{"compound": "Cs2CaI4", "space_group": "I4/mmm", "method": "PET-MAD-S 1.6 (machine-learned potential)", "unit cell volume (Z = 2) [Å³]": 725.0}